Q: What does r²SCAN+U give for Cr5 O8 (No. 2)?
A: The conventional cell volume (13 atoms) is 127.4 Å³ and the volume per atom is 9.800 Å³.

Q: What does LDA give for Al3 As2 P1 (No. 186)?
A: The conventional cell volume (Z = 2) is 260.2 Å³ and the volume per atom is 21.68 Å³.

Q: What does r2SCAN give for Ru3 Th4 (No. 220)?
A: The conventional cell volume (28 atoms) is 685.4 Å³ and the volume per atom is 24.48 Å³.

Task: estimate the r²SCAN+U+rVV10 result for Cr1 F7 W1 (No. 2).
Answer: conventional cell volume (Z = 6) 684.7 Å³

Task: estimate the PBEsol+D3(BJ) result for Hg4 S3 Te1 (No. 215).
Answer: conventional cell volume (8 atoms) 213.1 Å³ and volume per atom 26.64 Å³

Task: estimate the LAK result for Cs2PdH6 (Fm-3m).
Answer: conventional cell volume (Z = 4) 733.8 Å³

Q: What does PET-OMat-S+D3(BJ) (machine-learned potential) give for Al1 As3 Ga2 (No. 119)?
A: The conventional cell volume (12 atoms) is 274.7 Å³.

Q: What does HSE06+D3 give for BeSnP2 (I-42d)?
A: The conventional cell volume (16 atoms) is 303.0 Å³.

Task: estimate the r2SCAN result for In2 Mg1 N2 (No. 166).
Answer: conventional cell volume (hexagonal axes) 218.4 Å³ and number of formula units Z 3

Q: What does PET-OMat-S (machine-learned potential) give for Cu1 Ti1 Zr1 (No. 65)?
A: The conventional cell volume is 209.6 Å³ and the number of atoms in the cell is 12.

Q: What does r2SCAN give for Ba1 Bi1 Ca1 Pb1 (No. 47)?
A: The conventional cell volume (4 atoms) is 139.1 Å³.

Q: What does r²SCAN+D3(BJ) give for O1-NiO2?
A: The conventional cell volume (Z = 1) is 29.13 Å³.

Q: What does PET-OMat-S (machine-learned potential) give for Ag1 Mn1 P1 Sr1 (No. 129)?
A: The conventional cell volume (8 atoms) is 166.6 Å³ and the volume per atom is 20.83 Å³.

Task: estimate the HSEsol result for 1T-VCl2.
Answer: conventional cell volume 68.58 Å³, number of formula units Z 1 and volume per atom 22.86 Å³

Task: estimate the WC result for rock-salt ScN (No. 225).
Answer: conventional cell volume (8 atoms) 89.12 Å³ and volume per atom 11.14 Å³

Q: What does r2SCAN give for Al1 As1 Ga1 In1 P2 (No. 20)?
A: The conventional cell volume is 547.7 Å³ and the number of atoms in the cell is 24.

Task: estimate the PBEsol result for Bi1 F6 Y1 (No. 225).
Answer: conventional cell volume 694.4 Å³, number of atoms in the cell 32 and volume per atom 21.70 Å³

Task: estimate the EAM (force field) result for Ti4NiCu (P4/mmm) (remark: doubtful: it relaxed to a cell whose proportions differ from the given one's by over 8%).
Answer: conventional cell volume (6 atoms) 93.18 Å³

Q: What does vdW-DF-cx give for Al1 Ba1 Zn2 (No. 160)?
A: The conventional cell volume (hexagonal axes, Z = 3) is 289.8 Å³.

Task: estimate the PET-OMAD-S (machine-learned potential) result for Si1 Sn1 (No. 58).
Answer: conventional cell volume 214.0 Å³ and number of formula units Z 4

Q: What does PBEsol give for Ba1 Ni1 Pb2 (No. 63)?
A: The conventional cell volume (Z = 4) is 437.5 Å³.

Q: What does rigid-ion Morse (force field) give for Ca5 O6 Zn1 (No. 12)?
A: The conventional cell volume (Z = 2) is 309.7 Å³.

Task: estimate the r2SCAN result for Ba2 O6 Sr1 W1 (No. 87).
Answer: conventional cell volume (Z = 2) 317.7 Å³

Q: What does PBE give for Ge4 Ni1 Pt1 Ru2 (No. 6)?
A: The conventional cell volume is 120.9 Å³ and the number of atoms in the cell is 8.